DFT results

Cr2Ir3Zn [P4/mmm] by r²SCAN → imaginary part of the interband dielectric function at 3 eV 25, imaginary part of the interband dielectric function at 5 eV 7.5
WTeS/ZrSe2 bilayer by r2SCAN+rVV10 → interlayer binding energy 15.6 meV/Å^2, interlayer distance 3.37 Å, interface dipole -0.0357 eV
FeTeS [Pmn21] by r²SCAN → shear modulus G 93.5 GPa, modulus of elasticity in tension 221 GPa, Poisson's ratio ν 0.18, ρ 6.89 g/cm^3, hydrostatic bulk modulus 116 GPa, AU 0.19
TlHg3Cd3GeSb3Se12 [R3] by r2SCAN+rVV10 → atomic volume 29.9 Å³/atom
AlV3O9 [C2/c], electron trapped by its own lattice distortion by r²SCAN → self-trapping energy 0.41 eV, depth of the level below the bottom of the conduction band 1.01 eV, distortion energy E_dist 0.60 eV
LiCa2NTe [P4/mmm] by r²SCAN → me* 0.32 mₑ
Ti11PbAu4 [Cc], middle pair by HSE → electronic density of states near the Fermi level (within about 0.4 eV) 0.684 states/eV per atom
LaHTe2 [P21/m] by r²SCAN → ρ 5.325 g/cm^3, avg. NN distance rNN 2.439 Å, lattice parameter along the a axis 6.338 Å, lattice constant b 4.866 Å, lattice parameter c 8.473 Å, conventional unit cell angle β 109.4 °
Ti2Mn2Ir2GaAl [C222] by r²SCAN → magnitude of the Ga quadrupole coupling constant 6.55 MHz, highest ν_NQR(Ga) 3.28 MHz, aluminum electric field gradient (Vzz) -0.39 ×10²¹ V/m², η of the EFG at Al 0.15, magnitude of the Al quadrupole coupling constant 1.38 MHz, highest ν_NQR(Al) 0.413 MHz
HfNbIn2 [P4/mmm] by r²SCAN (remark: metallic, and in good metals electrons carry most of the heat) → bulk-to-shear modulus ratio 2.20, longitudinal wave speed cL 4.36 km/s, transverse speed of sound 2.32 km/s, mean sound speed 2.59 km/s, TD 283 K, minimum phonon thermal conductivity 0.67 W/(m·K)
U4ReOsAl6 [P-3m1], +1.5% uniaxial strain along [0001] by GGA-PBEsol → average lateral strain -0.453 %
Ti3Se2S4 [P3m1] by r2SCAN+rVV10 → wavelength of the reflectance dip 460 nm, reflectance at the local minimum of the reflection spectrum 26 %